- Li2PdPt (Pnma): r2SCAN+rVV10 largest principal plasma frequency 8.13 eV, plasma frequency spread Δω_p (max − min) 5.05 eV